Al1 B1 Ca1 O4 (Pnma)
functional: PBE0
calculated energy band gap: 7.58 eV

Mn2 Pd7 Sn3 (I4/mmm)
functional: r2SCAN
calculated energy band gap: 0.00 eV